First-principles data

EuCuTeF (P4/nmm); vdW-DF2; unit cell volume (8 atoms): 180.0 Å³
Hf2S4Br3Cl (P1); PET-MAD-S 1.6+D3(BJ) (machine-learned potential); unit cell volume (10 atoms): 252.5 Å³; volume per atom: 25.25 Å³
TiFe₂Co₂Au (Imm2); DFT-PBEsol (remark: doubtful); unit cell volume (Z = 2): 148.1 Å³
ZrVW (Imma); DFT-PBEsol; unit cell volume (Z = 4): 204.6 Å³
LiHg₃ (P6₃/mmc); DFT-r2SCAN; unit cell volume: 172.7 Å³; number of atoms in the cell: 8
Hg₃Ni₂Sb₃ (Pn3̄m); DFT-PBE; cell volume V: 345.0 Å³; number of formula units Z: 2
TaW₃ (Pm3̄n); EAM (force field); unit cell volume: 133.6 Å³; number of formula units Z: 2
Ni₁₀Co₇Fe₆Si₇O₄₀ (Cm); DFT-r2SCAN; cell volume: 1354 Å³; number of atoms in the cell: 140; volume per atom: 9.670 Å³
BaMgCdSb2 (Pnma); rev-vdW-DF2; conventional cell volume (20 atoms): 629.4 Å³; volume per atom: 31.47 Å³
Cs₂GeBrI₅ (I4mm); PET-OMAD-S (machine-learned potential); volume of the unit cell (Z = 2): 703.5 Å³
RbScTe₂ (R3̄m); r²SCAN+rVV10; volume of the unit cell (hexagonal axes): 403.2 Å³; number of atoms in the cell: 12
NaGeBiTe₃ (Cm); DFT-PBEsol; unit cell volume (Z = 2): 358.7 Å³; volume per atom: 29.89 Å³
Mn₂TiSe₆ (C2/m); r²SCAN+rVV10; unit cell volume (18 atoms): 394.4 Å³
TaNb2Te5 (C2/m); r²SCAN+rVV10; unit cell volume (128 atoms): 3411 Å³
Y₂ScNbO₇ (Cm); PET-OMAD-S (machine-learned potential); unit-cell volume (Z = 2): 342.2 Å³; volume per atom: 15.55 Å³
ordered RbZn₁.₅Cd₂.₅PAs₂ (Fmm2); SevenNet-0 (machine-learned potential); cell volume V: 1649 Å³; number of atoms in the cell: 64; volume per atom: 25.77 Å³
AgHg (Pmma); DFT-r2SCAN; volume of the conventional unit cell (Z = 2): 78.40 Å³
zincospiroffite (Zn₂Te₃O₈); PBE+D3; volume of the unit cell: 770.1 Å³; number of atoms in the cell: 52
Os2Al3Ga (C2); DFT-r2SCAN; unit cell volume: 166.4 Å³; number of atoms in the cell: 12; volume per atom: 13.87 Å³
ZrAu₄ (I4/mmm); DFT-r2SCAN (remark: doubtful: a reported test of magnetic order or of stability may not show what is said of it); unit cell volume (10 atoms): 184.4 Å³
Mg16Sb8N23F (P1); DFT-r2SCAN; unit cell volume (48 atoms): 651.8 Å³
Zr₃Mg₂ (R3̄m); TM; unit cell volume (hexagonal axes, 15 atoms): 328.8 Å³; volume per atom: 21.92 Å³
CaGa (R3̄m); DFT-r2SCAN; cell volume (hexagonal axes, 12 atoms): 353.8 Å³
BaIr₂P₂ (I4/mmm); SCAN+rVV10; unit-cell volume (10 atoms): 193.9 Å³